SrAl2TeO6 in C2/c by r²SCAN => second-order elastic constant C44 47.9 GPa, second-order elastic constant C55 53.5 GPa, second-order elastic constant C66 64.2 GPa, second-order elastic constant C15 25.9 GPa, second-order elastic constant C25 -2.6 GPa, second-order elastic constant C35 25.5 GPa
CaY2PdO6 in P21/c by r²SCAN => second-order elastic constant C46 2.9 GPa
SrSi7P10 in P1 by r²SCAN => second-order elastic constant C44 42.7 GPa, second-order elastic constant C55 27.0 GPa, second-order elastic constant C66 38.7 GPa, second-order elastic constant C14 -4.6 GPa, second-order elastic constant C15 -7.7 GPa, second-order elastic constant C16 -5.6 GPa
C12H10ClNO2Ru in P-1 by r2SCAN+rVV10 => second-order elastic constant C45 1.0 GPa, second-order elastic constant C46 -0.2 GPa, second-order elastic constant C56 -0.1 GPa